Computed values

NaCe2Ag3S6 (C2/m); r2SCAN; electron band mass: 43.00 mₑ
SrLa3Y2Te6 (C2/m); r²SCAN+rVV10; average Bader volume per Sr atom: 19.1 Å^3; average Bader volume per La atom: 25.1 Å^3; average Bader volume per Y atom: 17.7 Å^3; average Bader volume per Te atom: 43.2 Å^3
BaZrCu (P4/nmm); PBEsol; resistivity ρ at 300 K: 98.3 μΩ-cm
TiZrGe2Si2 (F222); HSE06; computed electronic band gap: 0.00 eV